| Compound | Space group | Theory | Result |
|---|---|---|---|
| W2O3I2Br2 | No. 1 | rev-vdW-DF2 | volume of the conventional unit cell 443.7 Å³; number of formula units Z 2 |
| ZnHg2Pb3S6 | No. 156 | LDA | volume of the conventional unit cell (12 atoms) 326.3 Å³ |
| ZnPbTe2 | No. 166 | PBEsol | volume of the conventional unit cell (hexagonal axes, 12 atoms) 339.4 Å³ |
| ZnCa4O5 | No. 79 | rigid-ion Morse (force field) | volume of the conventional unit cell 256.9 Å³; number of atoms in the cell 20 |